Simulation summary

Q: What does PET-OMAD-S+D3(BJ) (machine-learned potential) give for HgCdI4 (P-4m2)?
A: The volume of the conventional unit cell is 219.8 Å³ and the number of atoms in the cell is 6.

Q: What does PET-OMat-S (machine-learned potential) give for Ag3Na3Sb2 (R-3m)?
A: The volume of the conventional unit cell (hexagonal axes) is 632.4 Å³ and the number of formula units Z is 3.

Task: estimate the DFT-PBEsol result for ZrPtAl (P-62m).
Answer: volume of the conventional unit cell 157.1 Å³, number of formula units Z 3 and volume per atom 17.46 Å³

Task: estimate the DFT-PBEsol result for ZrTi3NbN5 (I4mm).
Answer: volume of the conventional unit cell 202.9 Å³ and number of formula units Z 2

Task: estimate the DFT-r2SCAN result for Li4La3Ge4 (Immm).
Answer: volume of the conventional unit cell 473.7 Å³, number of formula units Z 2 and volume per atom 21.53 Å³

Q: What does DFT-r2SCAN give for AlGa4Mg (P-6m2)?
A: The volume of the conventional unit cell (Z = 1) is 109.6 Å³.

Q: What does SevenNet-l3i5 (machine-learned potential) give for germanium oxide (I41/amd)?
A: The volume of the conventional unit cell (12 atoms) is 130.4 Å³.

Task: estimate the DFT-PBE result for hexagonal zinc(II) sulfide.
Answer: volume of the conventional unit cell 80.55 Å³ and number of formula units Z 2

Task: estimate the DFT-r2SCAN result for CuBi2TlSe4 (R3m).
Answer: volume of the conventional unit cell (hexagonal axes) 659.8 Å³ and number of atoms in the cell 24

Task: estimate the r²SCAN+rVV10 result for In2CuAgTe4 (I-42m).
Answer: volume of the conventional unit cell 504.5 Å³, number of formula units Z 2 and volume per atom 31.53 Å³

Q: What does GFN1-xTB (tight binding) give for zinc-blende AlAs (F-43m)?
A: The volume of the conventional unit cell is 173.6 Å³ and the number of formula units Z is 4.

Task: estimate the PET-OMat-S (machine-learned potential) result for WSiGe (P3212).
Answer: volume of the conventional unit cell 130.7 Å³ and number of formula units Z 3

Q: What does DFT-r2SCAN give for AgSr4O6 (C2/c)?
A: The volume of the conventional unit cell is 667.9 Å³ and the number of formula units Z is 4.

Task: estimate the rVV10 result for Sr3BaTe2Br4 (Pm).
Answer: volume of the conventional unit cell (10 atoms) 380.6 Å³ and volume per atom 38.06 Å³

Task: estimate the DFT-r2SCAN result for GeSi3 (P-4m2).
Answer: volume of the conventional unit cell 165.5 Å³ and number of formula units Z 2

Q: What does PBE+D3(BJ) give for tin (Pm-3m)?
A: The volume of the conventional unit cell (1 atom) is 28.23 Å³ and the volume per atom is 28.23 Å³.

Q: What does DFT-PBE give for ZnCdMg2O4 (R3m)?
A: The volume of the conventional unit cell (hexagonal axes) is 257.6 Å³ and the number of atoms in the cell is 24.

Task: estimate the PET-OMat-S (machine-learned potential) result for B4NP2As (Amm2).
Answer: volume of the conventional unit cell 173.6 Å³ and number of formula units Z 2

Q: What does SCAN+rVV10 give for AuNa4RbP2 (R-3m)?
A: The volume of the conventional unit cell (hexagonal axes) is 596.6 Å³ and the number of atoms in the cell is 24.

Q: What does DFT-r2SCAN give for Mo10K3O30 (C2/m)?
A: The volume of the conventional unit cell (86 atoms) is 1221 Å³.

Task: estimate the DFT (LDA) result for PbSc2SnO6 (R3).
Answer: volume of the conventional unit cell (hexagonal axes) 375.5 Å³, number of formula units Z 3 and volume per atom 12.52 Å³

Task: estimate the DFT-PBEsol result for In2ZnTi (P4/mmm).
Answer: volume of the conventional unit cell (4 atoms) 72.49 Å³ and volume per atom 18.12 Å³

Task: estimate the r²SCAN0 result for GaSc5N6 (P2/m).
Answer: volume of the conventional unit cell 131.4 Å³ and number of formula units Z 1

Task: estimate the r²SCAN+rVV10 result for ZrSiSe (P4/nmm).
Answer: volume of the conventional unit cell (Z = 2) 111.4 Å³

Task: estimate the DFT-r2SCAN result for CoV2 (I4/mcm).
Answer: volume of the conventional unit cell 149.0 Å³ and number of formula units Z 4

Q: What does DFT-r2SCAN give for Pd9CrTa2 (P4/mmm)?
A: The volume of the conventional unit cell (12 atoms) is 182.6 Å³ and the volume per atom is 15.22 Å³.

Task: estimate the r²SCAN+rVV10 result for B2 InNi.
Answer: volume of the conventional unit cell 29.82 Å³ and number of atoms in the cell 2

Q: What does DFT-PBEsol give for Rb2LiIrF6 (Fm-3m)?
A: The volume of the conventional unit cell is 556.9 Å³, the number of atoms in the cell is 40 and the volume per atom is 13.92 Å³.

Task: estimate the DFT-r2SCAN result for V3C2 (Cmcm).
Answer: volume of the conventional unit cell (20 atoms) 194.0 Å³

Task: estimate the optB86b-vdW result for InAu2Pd (I-4m2).
Answer: volume of the conventional unit cell (8 atoms) 140.0 Å³

Q: What does DFT-PBEsol give for Li4PbO4 (Cmcm)?
A: The volume of the conventional unit cell is 391.7 Å³, the number of atoms in the cell is 36 and the volume per atom is 10.88 Å³.

Q: What does PET-OMAD-S (machine-learned potential) give for MoPd5 (P-62m)?
A: The volume of the conventional unit cell is 87.06 Å³ and the number of atoms in the cell is 6.